DFT results

PET-OMat-S (machine-learned potential) gives Co4 Ga1 Mn2 Si1 [P4/mmm] (1 + 1 superlattice) a shear modulus (Hill average) of 100.4 GPa, a Young's modulus (Hill average) of 258.4 GPa, a Poisson's ratio (Hill average) of 0.287, a longitudinal speed of sound in a polycrystal of 6.458 km/s, a transverse speed of sound in a polycrystal of 3.530 km/s and an elastic Debye temperature of 520.4 K.
EAM (force field) gives Au8 Co1 Cu1 [Cmmm] (remark: not the ground state) a shear modulus (Hill average) of 33.36 GPa, a Young's modulus (Hill average) of 93.66 GPa, a Poisson's ratio (Hill average) of 0.404, a longitudinal speed of sound in a polycrystal of 3.408 km/s, a transverse speed of sound in a polycrystal of 1.369 km/s and an elastic Debye temperature of 183.8 K.
PET-OMAD-S+D3(BJ) (machine-learned potential) gives Al1 As8 Ga3 Sr6 [P1] a shear modulus (Hill average) of 28.23 GPa, a Young's modulus (Hill average) of 71.17 GPa, a highest zone-centre vibration of the computed cell of 339.5 cm⁻¹, an energy of mixing from Sr3Ga2As4 and Sr3Al2As4 in the C2/c structure of -0.427 meV/atom, a Poisson's ratio (Hill average) of 0.261 and a longitudinal speed of sound in a polycrystal of 4.181 km/s.
Stillinger-Weber (force field) gives Cd4ZnSSe4 [R3m] a shear modulus (Hill average) of 32.19 GPa, a Young's modulus (Hill average) of 81.42 GPa, an elastic constant C11 of 107.9 GPa, an elastic constant C12 of 37.39 GPa, an elastic constant C13 of 31.85 GPa and an elastic constant C33 of 101.9 GPa.
PET-OMat-S (machine-learned potential) predicts that Cr1 Hf2 N4 Nb1 [I-4m2] has a shear modulus (Hill average) of 103.7 GPa, a Young's modulus (Hill average) of 272.9 GPa, an elastic constant C11 of 476.7 GPa, an elastic constant C12 of 138.6 GPa, an elastic constant C13 of 118.4 GPa and an elastic constant C33 of 513.0 GPa.
PET-OMAD-S (machine-learned potential) gives Al1 In1 S2 [I4/mcm] a shear modulus (Hill average) of 25.56 GPa, a Young's modulus (Hill average) of 62.14 GPa, an elastic constant C11 of 67.81 GPa, an elastic constant C12 of 21.20 GPa, an elastic constant C13 of 8.74 GPa and an elastic constant C33 of 120.2 GPa.
WC predicts that Ba1 Ca3 O4 [Pm-3m] has a shear modulus (Hill average) of 60.30 GPa, a Young's modulus (Hill average) of 150.4 GPa, an elastic constant C11 of 188.4 GPa, an elastic constant C12 of 54.54 GPa and an elastic constant C44 of 56.24 GPa.
MACE-MPA-0 (machine-learned potential) gives Cd2 Mg5 S7 [R3m] a shear modulus (Hill average) of 17.81 GPa, a Young's modulus (Hill average) of 48.22 GPa, an elastic constant C11 of 85.64 GPa, an elastic constant C12 of 43.42 GPa, an elastic constant C13 of 36.54 GPa and an elastic constant C33 of 89.87 GPa.
PBEsol+D3(BJ) predicts that Au1 I2 In1 [C2/m] has a shear modulus (Hill average) of 7.01 GPa, a Young's modulus (Hill average) of 19.02 GPa, a Poisson's ratio (Hill average) of 0.358, a longitudinal speed of sound in a polycrystal of 2.148 km/s, a transverse speed of sound in a polycrystal of 1.011 km/s and an elastic Debye temperature of 104.3 K.
DFT (PBEsol) gives Cl6 Pd1 Tl2 [Fm-3m] a shear modulus (Hill average) of 9.04 GPa, a Young's modulus (Hill average) of 23.58 GPa, an elastic constant C11 of 29.00 GPa, an elastic constant C12 of 15.68 GPa, an elastic constant C44 of 11.09 GPa and a Poisson's ratio (Hill average) of 0.305.
MACE-MPA-0 (machine-learned potential) gives Hg3 S1 Se4 Zn2 [R3m] a shear modulus (Hill average) of 14.60 GPa, a Young's modulus (Hill average) of 39.48 GPa, an elastic constant C11 of 65.03 GPa, an elastic constant C12 of 32.20 GPa, an elastic constant C13 of 30.33 GPa and an elastic constant C33 of 87.27 GPa.
DFT (PBEsol) predicts that Al1 As1 H1 Rb1 [P3m1] has a shear modulus (Hill average) of 21.89 GPa, a Young's modulus (Hill average) of 54.31 GPa, an elastic constant C11 of 86.51 GPa, an elastic constant C12 of 26.01 GPa and an elastic constant C13 of 17.87 GPa.
MACE-MPA-0 (machine-learned potential) predicts that Y3ZnGa3Ge2 [P-62m] has a shear modulus (Hill average) of 27.16 GPa, a Young's modulus (Hill average) of 72.24 GPa, an elastic constant C11 of 93.47 GPa, an elastic constant C12 of 64.31 GPa, an elastic constant C13 of 45.96 GPa and an elastic constant C33 of 140.4 GPa.
MACE-MPA-0 (machine-learned potential) predicts that Be2 S1 Te3 Zn2 [P-4m2] has a shear modulus (Hill average) of 23.92 GPa, a Young's modulus (Hill average) of 62.89 GPa, an elastic constant C11 of 92.25 GPa, an elastic constant C12 of 24.49 GPa, an elastic constant C13 of 46.99 GPa and an elastic constant C33 of 91.50 GPa.
MACE-MPA-0 (machine-learned potential) gives MnPd3Au4 [Immm] a shear modulus (Hill average) of 40.21 GPa, a Young's modulus (Hill average) of 110.0 GPa, a Poisson's ratio (Hill average) of 0.368, a longitudinal speed of sound in a polycrystal of 3.650 km/s, a transverse speed of sound in a polycrystal of 1.666 km/s and an elastic Debye temperature of 218.9 K.
SevenNet-0 (machine-learned potential) gives Al1 Y1 [Cmcm] a shear modulus (Hill average) of 19.40 GPa, a Young's modulus (Hill average) of 52.42 GPa, a Poisson's ratio (Hill average) of 0.351, a longitudinal speed of sound in a polycrystal of 4.610 km/s, a transverse speed of sound in a polycrystal of 2.207 km/s and an elastic Debye temperature of 255.6 K.
MACE-MPA-0 (machine-learned potential) predicts that Zr3VCN3 [P4/mmm] (remark: not the ground state) has a shear modulus (Hill average) of 144.5 GPa, a Young's modulus (Hill average) of 361.9 GPa, an elastic constant C11 of 476.5 GPa, an elastic constant C12 of 113.0 GPa, an elastic constant C13 of 126.8 GPa and an elastic constant C33 of 504.9 GPa.
DFT-LDA gives Mn1 Rh1 Sn1 Ti1 [F-43m] a shear modulus (Hill average) of 97.55 GPa, a Young's modulus (Hill average) of 254.8 GPa, an elastic constant C11 of 341.7 GPa, an elastic constant C12 of 157.7 GPa, an elastic constant C44 of 101.5 GPa and a Poisson's ratio (Hill average) of 0.306.
PET-OMat-S (machine-learned potential) predicts that SbAsTe3 [P21/m] has a shear modulus (Hill average) of 10.44 GPa, a Young's modulus (Hill average) of 26.68 GPa, a Poisson's ratio (Hill average) of 0.278, a longitudinal speed of sound in a polycrystal of 2.422 km/s, a transverse speed of sound in a polycrystal of 1.343 km/s and an elastic Debye temperature of 138.5 K.
PET-OMAD-S (machine-learned potential) gives Co2 Hf1 Si2 [I4/mmm] (at 6 GPa) a shear modulus (Hill average) of 112.7 GPa, a Young's modulus (Hill average) of 288.4 GPa, an elastic constant C11 of 326.2 GPa, an elastic constant C12 of 166.6 GPa, an elastic constant C13 of 153.2 GPa and an elastic constant C33 of 365.7 GPa.
SevenNet-0 (machine-learned potential) predicts that Ge2 Sb2 Sr1 [C2/m] has a shear modulus (Hill average) of 8.73 GPa, a Young's modulus (Hill average) of 23.62 GPa, a Poisson's ratio (Hill average) of 0.353, a longitudinal speed of sound in a polycrystal of 2.674 km/s, a transverse speed of sound in a polycrystal of 1.275 km/s and an elastic Debye temperature of 138.2 K.
PET-OMAD-S (machine-learned potential) predicts that AgZrPd2 [P63/mmc] has a shear modulus (Hill average) of 32.20 GPa, a Young's modulus (Hill average) of 90.22 GPa, an elastic constant C11 of 208.3 GPa, an elastic constant C12 of 140.0 GPa, an elastic constant C13 of 109.0 GPa and an elastic constant C33 of 236.1 GPa.
SevenNet-l3i5 (machine-learned potential) gives Al2 N2 O1 S1 Zn2 [Pm] (on the lattice of Zn2Ga2N2SO) a shear modulus (Hill average) of 32.27 GPa, a Young's modulus (Hill average) of 85.49 GPa, a Poisson's ratio (Hill average) of 0.325, a longitudinal speed of sound in a polycrystal of 5.634 km/s, a transverse speed of sound in a polycrystal of 2.872 km/s and an elastic Debye temperature of 399.1 K.
DFT (PBEsol) gives F2 Te1 Th1 [Pmmn] a shear modulus (Hill average) of 40.66 GPa, a Young's modulus (Hill average) of 107.5 GPa, a Poisson's ratio (Hill average) of 0.322, a longitudinal speed of sound in a polycrystal of 4.220 km/s and a transverse speed of sound in a polycrystal of 2.160 km/s.